Crystal	Symmetry	System	Theory	Result
BaCu3Ga2	C2/m, monoclinic	-	r2SCAN	hull distance 65 meV/atom; E_coh 3.46 eV atom⁻¹; Fermi-level density of states 0.49 per eV per atom; bare linear specific-heat coefficient γb 6.90 mJ/(mol K²); density ρ 6.46 g cm⁻³
PtIn2 with gold occupying 2 out of 7 platinum sites	-	-	r2SCAN	volumetric change from elements to compound -2.20 %; formation energy (E_form) -0.530 eV/atom; energy with respect to the most stable combination of other phases -0.0056 eV/atom
ReN2 (rhenium dinitride)	P21/c, monoclinic	-	r2SCAN	hull distance 89 meV/atom; E_coh 5.67 eV atom⁻¹; Fermi-level density of states 0.03 per eV per atom; bare linear specific-heat coefficient γb 0.24 mJ/(mol K²); density ρ 13.25 g cm⁻³; formation enthalpy with spin-orbit coupling 0.061 eV atom⁻¹
VPt2SSe5	P3m1, trigonal	on the lattice of TaPt2SSe5	PBEsol+DMFT	electronic specific heat coefficient Cel/T 41.607 mJ/(mol K²)
ScTiNi2	P4/mmm, tetragonal	-	PBEsol+DMFT	electronic specific heat coefficient Cel/T 11.404 mJ/(mol K²)
BaPdAs	P-6m2, hexagonal	(11-20) facet, 6.5 Å film	PBEsol+DMFT	electronic specific heat coefficient Cel/T 6.123 mJ/(mol K²)
Mg4PtCu	I422, tetragonal	-	r2SCAN	hull distance 23 meV/atom; E_coh 3.16 eV atom⁻¹; Fermi-level density of states 0.36 per eV per atom; bare linear specific-heat coefficient γb 5.04 mJ/(mol K²); density ρ 5.42 g cm⁻³; formation enthalpy with spin-orbit coupling -0.418 eV atom⁻¹
Ag6SiF12	R-3, rhombohedral	-	r2SCAN	heat capacity Cv at 50 K 158 J/(mol K); heat capacity Cv at 100 K 262 J/(mol K); heat capacity Cv at 200 K 369 J/(mol K); heat capacity Cv at 298 K 414 J/(mol K); heat capacity Cv at 600 K 456 J/(mol K); heat capacity Cv at 1000 K 467 J/(mol K)
ScTi2Zn6	P6/mmm, hexagonal	(10-10) facet, 6.4 Å film	PBEsol+DMFT	electronic specific heat coefficient Cel/T 33.237 mJ/(mol K²)
Zr8C5N3	R-3m, rhombohedral	-	r2SCAN	heat capacity Cv at 50 K 29 J/(mol K); heat capacity Cv at 100 K 112 J/(mol K); heat capacity Cv at 200 K 238 J/(mol K); heat capacity Cv at 298 K 307 J/(mol K); heat capacity Cv at 600 K 371 J/(mol K); heat capacity Cv at 1000 K 389 J/(mol K)
CuMo6Te6	C2/m, monoclinic	-	r2SCAN+rVV10	hull distance 17 meV/atom; E_coh 4.46 eV atom⁻¹; Fermi-level density of states 0.32 per eV per atom; bare linear specific-heat coefficient γb 9.9 mJ/(mol K²); density ρ 7.33 g cm⁻³; formation enthalpy with spin-orbit coupling -0.214 eV atom⁻¹
ScZr2Fe	Imm2	-	r2SCAN	hull distance 119 meV/atom; E_coh 4.99 eV atom⁻¹; Fermi-level density of states 0.68 per eV per atom; bare linear specific-heat coefficient γb 6.44 mJ/(mol K²); density ρ 5.93 g cm⁻³
Mo2N (dimolybdenum nitride)	P63/mmc, hexagonal	-	PBEsol+DMFT	electronic specific heat coefficient Cel/T 7.092 mJ/(mol K²)
CsAgCuCl4	P21/m	-	r2SCAN+rVV10	hull distance 69 meV/atom; E_coh 3.08 eV atom⁻¹; Fermi-level density of states 0.21 per eV per atom; bare linear specific-heat coefficient γb 3.43 mJ/(mol K²); density ρ 4.02 g cm⁻³
Zr8In	I4/mmm, tetragonal	-	r2SCAN	hull distance 37 meV/atom; E_coh 5.42 eV atom⁻¹; Fermi-level density of states 0.96 per eV per atom; bare linear specific-heat coefficient γb 20.34 mJ/(mol K²); density ρ 6.78 g cm⁻³
TlPtUSe3	Cmcm	-	r2SCAN+rVV10	hull distance 48 meV/atom; E_coh 4.70 eV atom⁻¹; Fermi-level density of states 0.40 per eV per atom; bare linear specific-heat coefficient γb 5.70 mJ/(mol K²); density ρ 9.64 g cm⁻³; formation enthalpy with spin-orbit coupling -0.906 eV atom⁻¹